Simulation summary

With RPA@r2SCAN, we obtain for Ca1 Mo1 N2 [P6₃/mmc] a formation enthalpy of -0.9 eV/atom.
With PBEsol+SOC, we obtain for CrMn2Pd [Fm-3m] (remark: doubtful: the cells may be in different spin or electronic states, so their differences needn't come from the stated change) a net spin moment of 2.4 Bohr magnetons per atom.
With Boltzmann equation in PET-MAD, on a structure that the potential relaxed and DFT didn't, we obtain for O2 Zr1 [P4₂/nmc] (temperature: 300, grain: 20) a wave-like tunneling fraction of κ_L at room temperature from the Boltzmann transport equation with a machine learning potential of 12.20 %, a proportion of heat-carrying phonon scattering due to 4-phonon interactions at room temperature (Peierls-Boltzmann equation, machine-learning force field) of 11.2 %, a Λ_50 at room temperature (phonon BTE, MLIP) of 2.2 nm, a lattice thermal conductivity κ_a at room temperature (Boltzmann transport, ML potential) of 4.94 W/mK, a b-axis lattice thermal conductivity at room temperature (machine-learned interatomic potential, phonon BTE) of 4.94 W/mK and a κ_L,c(300 K) from MLIP + phonon BTE of 3.80 W/mK. In experiments on it, the thermal conductivity is 3 W/(m K) (tetragonal (Y-TZP), ceramic, yttria-stabilised) and the thermal conductivity is 2.5 W/(m K) (tetragonal, ceramic, 293 K, Y2O3-stabilised (Y-TZP)).
With hybrid DFT (HSE06), we obtain for iodine incorporated on the selenium sublattice (I_Se) in Pd1 Se1 [P4₂/mbc] (16i position, fractional coordinates 0.11, 0.82, 0.22) (remark: further charges may be stable) a (0/+) defect level above the top of the valence band of 0.91 eV and a (0/+) defect level below the bottom of the conduction band of 0.01 eV.
With DFT (r2SCAN), we obtain for fluorite CeO₂ a relative energy of the rutile phase of 167 meV/atom.
Calculations on Fe4 Sb12 Sc1 [Im3̄] with DFT (r2SCAN) yield a total DOS at the Fermi energy calculated with SOC of 0.27 per eV per atom.
With r2SCAN+rVV10, we obtain for K2 Np1 S3 [C2/m] an average QTAIM atomic volume of K of 21.0 Å^3, an average QTAIM atomic volume of Np of 19.6 Å^3 and an average QTAIM atomic volume of S of 33.9 Å^3.
With DFT (r2SCAN), we obtain for RhPdPt2 [P4/mmm] a volume-normalised absorption cross-section of a small spherical particle in water over 400–700 nm of 10 μm²/μm³ and a volume-normalised absorption cross-section of a small spherical particle in water over 700–1350 nm of 2.1 μm²/μm³.